DFT results

Formula, Space group, System, Method, Remark, Result
P21/m MoTe2(001) on Pnma Sn2S3(001), -, -, r²SCAN+rVV10, this method failed a lab check: work of separation, work per unit area to separate the interface into two free surfaces 0.24 J/m²
Cu₂GeSe₂S, "Cmc2₁, #36", -, r²SCAN+rVV10, -, net spin moment 0.00 μ_B/atom
ScHfTaO6, P42nm, -, r2SCAN, -, per-axis rms displacement of Sc atoms from equilibrium at 0 K 0.041 angstrom; per-axis rms displacement of Hf atoms from equilibrium at 0 K 0.029 angstrom; per-axis rms displacement of Ta atoms from equilibrium at 0 K 0.027 angstrom; per-axis rms displacement of O atoms from equilibrium at 0 K 0.054 angstrom
Na₂LiVO₄, "Pmn2₁, #31", -, r2SCAN, -, V_zz at the Na nucleus -1.14 ×10²¹ V/m²; quadrupole asymmetry parameter for sodium 0.32; unsigned quadrupole coupling constant (QCC) of Na 2.87 MHz; highest nuclear quadrupole resonance frequency of sodium 1.46 MHz; V_zz at the Li nucleus 0.066 ×10²¹ V/m²; quadrupole asymmetry parameter for lithium 0.31
CuNi₂O₄, "P-1, #2", -, r²SCAN+U+rVV10, -, K_0 128 GPa
TmAu4, I4/m, -, r2SCAN, -, electronic density of states N(E_F) with SO coupling 0.28 per eV per atom
RhTeS₂, "C2/m, #12", under biaxial strain of +0.8% in the (001) plane, HISS, without LO-TO splitting, ω_max(Γ) 383 1/cm
cubic Fe(100) on top of orthorhombic SiS₂(010), -, -, r²SCAN+rVV10, this method failed a lab check: work of separation, work per unit area to separate the interface into two free surfaces 1.20 J/m²
Fe(BF₄)₂, "C2/m, #12", -, r²SCAN+U+rVV10, -, calculated E_g 3.56 eV
Co₂O(PO₄), "C2/c, #15", -, r²SCAN+U, -, Néel point 297 K; magnetic transition temperature (MFA) 645 K; Weiss temperature -456 K; magnon bandwidth 104 meV; fastest spin-wave speed 27 km s⁻¹; minimum magnon velocity v_min 9.6 km s⁻¹
LaMn₂GeSi, "I4mm, #107", ferromagnetic configuration, mBEEF, -, N(E) within ~0.4 eV of E_F 0.803 states/eV per atom; spin polarization near the Fermi level -9.34 %; maximum spin magnetic moment on a single atom 3.196 μ_B
Ta2CoRh, P4/mmm, -, r2SCAN, -, partial DOS of Ta 5d states at E_F per eV and Ta atom 0.78; partial DOS of Co 3d states at E_F per eV and Co atom 0.31; partial DOS of Rh 4d states at E_F per eV and Rh atom 0.33